TlLuS<sub>2</sub> (space group P-3m1) / HSE06 / calculated E<sub>g</sub> (direct) 2.96 eV